Computed values

TiO2 (P3221) by rigid-ion Morse (force field) => cell volume V 172.7 Å³, number of atoms in the cell 9, volume per atom 19.19 Å³
Co9WTa2 (R-3m, rhombohedral) by DFT-PBEsol => unit-cell volume (hexagonal axes) 409.2 Å³, number of atoms in the cell 36
Zn4Rh2La (I4/mmm, tetragonal) by DFT-r2SCAN => unit-cell volume 228.3 Å³, number of atoms in the cell 14
ZrRu3C (Pm-3m) by DFT-r2SCAN => unit cell volume 67.65 Å³, number of atoms in the cell 5
ordered InSe0.5S0.5 (R3m, rhombohedral) by PET-MAD-S 1.6+D3(BJ) (machine-learned potential) => unit cell volume (hexagonal axes, 12 atoms) 332.1 Å³, volume per atom 27.68 Å³
Cu2STe (I-42d) by DFT-PBEsol => unit cell volume 323.7 Å³, number of atoms in the cell 16
NbAs2 (C2/m) by r2SCANh+SOC => unit cell volume 216.4 Å³, number of formula units Z 4
InSb by DFT-PBEsol => volume of the conventional unit cell 277.5 Å³, number of atoms in the cell 8
hexagonal ZrO by DFT-r2SCAN => cell volume (6 atoms) 77.22 Å³, volume per atom 12.87 Å³
HfZrOs2 (Fm-3m) by r2SCAN+rVV10 => volume of the conventional unit cell 274.2 Å³, number of atoms in the cell 16
VCoSr4O8 (Pmmn, orthorhombic) by PBE+U => cell volume V (Z = 2) 381.1 Å³, volume per atom 13.61 Å³
AlMo4Ti5 (P4/mmm, tetragonal) by r2SCAN+rVV10 => cell volume 157.4 Å³, number of formula units Z 1
AlScTe2H2 (Pmm2, orthorhombic) by SevenNet-l3i5 (machine-learned potential) => unit cell volume (Z = 1) 112.8 Å³
ThSe (P63/mmc, hexagonal) by DFT-r2SCAN => conventional cell volume 105.8 Å³, number of formula units Z 2, volume per atom 26.45 Å³
VTaO5 (Pm, monoclinic) by PET-MAD-S 1.6 (machine-learned potential) => unit cell volume (7 atoms) 87.60 Å³
galena (PbS) (Fm-3m) by DFT (LDA) => cell volume V (Z = 4) 199.9 Å³
HfTiN2 (R-3m) by PET-MAD-S 1.6 (machine-learned potential) => cell volume (hexagonal axes) 127.4 Å³, number of formula units Z 3
CuCo (R-3m, rhombohedral) by DFT-PBEsol => volume of the conventional unit cell (hexagonal axes) 65.16 Å³, number of formula units Z 3
Ta3CsTe3 (Immm, orthorhombic) by r2SCAN+rVV10 => volume of the unit cell (28 atoms) 856.5 Å³
Cu3Ni2Rh2 (C2/m, monoclinic) by DFT-PBEsol => volume of the conventional unit cell 166.9 Å³, number of atoms in the cell 14
Al4NiCu3 (Im-3m, cubic) by EAM (force field) => unit cell volume (Z = 2) 221.4 Å³
InLuSe2 (R3m, rhombohedral) by rVV10 => unit cell volume (hexagonal axes) 339.4 Å³, number of atoms in the cell 12
MoAlGe (P3212) by DFT-PBEsol => conventional cell volume 133.2 Å³, number of atoms in the cell 9
rock-salt AlP by DFT-r2SCAN => unit cell volume (Z = 4) 128.6 Å³
Al4CO4 (Cmc21) by DFT-r2SCAN => conventional cell volume (36 atoms) 445.7 Å³
SnNi3Y3 (Cmcm, orthorhombic) by DFT-PBEsol => cell volume (Z = 4) 542.6 Å³
alpha-MoB by mBEEF => unit cell volume (16 atoms) 162.3 Å³
Ti2GaN (P63/mmc) by DFT-r2SCAN => unit cell volume (8 atoms) 103.1 Å³
Cu2NiLa (R3m, rhombohedral) by DFT-PBEsol => unit cell volume (hexagonal axes) 208.9 Å³, number of atoms in the cell 12, volume per atom 17.41 Å³
AuIr3 (Cmmm, orthorhombic) by DFT (LDA) => unit cell volume (Z = 2) 116.0 Å³
Ni2Y2O5 (P21/c, monoclinic) by r2SCAN+U => unit cell volume 865.4 Å³, number of atoms in the cell 72
K4IF3 (Pm-3m, cubic) by DFT-PBEsol => cell volume (8 atoms) 224.9 Å³